crystal	space group	functional	remark	Zr<sub>2</sub>As–Zr<sub>2</sub>P mixing energy (P4/nmm endmembers as reference) [meV/atom]
Zr8AsP3	I4mm	LDA	doubtful: it includes the strain energy of another functional's geometry	3.972